{"formula": "half-Heusler RuSbTa", "case": "hole carriers", "xc": "HSE06 + spin-orbit coupling", "thermopower S with 1e+18 carriers/cm³ at 900 K [uV/K]": 751, "thermopower S with 1e+19 carriers/cm³ at 900 K [uV/K]": 564, "thermopower S with 1e+20 carriers/cm³ at 900 K [uV/K]": 368, "thermopower S with 1e+21 carriers/cm³ at 900 K [uV/K]": 189}
{"formula": "BaGeSe2", "sg": "Pmc21", "xc": "r2SCAN and r2SCAN+rVV10", "remark": "signs depend on the cell's orientation", "optical-phonon contribution to the Pockels tensor element r51 [pm/V]": 2.83, "optical-phonon contribution to the Pockels tensor element r13 [pm/V]": 1.07, "optical-phonon contribution to the Pockels tensor element r33 [pm/V]": 1.24, "optical-phonon contribution to the Pockels tensor element r42 [pm/V]": 0.51, "optical-phonon contribution to the Pockels tensor element r23 [pm/V]": -0.06}
{"formula": "CaCsFe4P4", "sg": "P4/mmm", "xc": "r²SCAN", "formation energy from the elements [eV atom⁻¹]": -0.61}
{"formula": "C3Hf4Sn", "sg": "P63/mmc", "xc": "r²SCAN", "worst-axis ρ0λ [×10⁻¹⁶ Ω m²]": 19.2}
{"formula": "Cd3MgTe4", "sg": "P-43m", "case": "substitutional Nd impurity at the Cd site (Nd_Cd), at the chemical potential limit most favorable to the defect", "xc": "r2SCAN+rVV10 with HSE06 band edges", "formation energy at the VBM for charge state +1 [eV]": 0.17, "formation energy at the VBM for charge state 0 [eV]": 2.14, "formation energy at the VBM for charge state -1 [eV]": 4.50}
{"formula": "Ag3NbTe4", "sg": "P-43m", "xc": "r2SCAN+rVV10", "magnetic moment [Bohr magnetons per atom]": 0.00}
{"formula": "Na3FeO4 (sodium ferrate(V))", "sg": "I4/mmm", "xc": "PBEsol+DMFT", "remark": "not the ground state", "max. long-lived d moment (PM state) [μ_B]": 3.069, "highest instantaneous on-site magnetic moment of the d electrons [μ_B]": 3.326}
{"formula": "Ba4Hf3O10", "sg": "I4/mmm", "xc": "r2SCAN + spin-orbit coupling", "r2SCAN Eg w/ SOC [eV]": 4.16}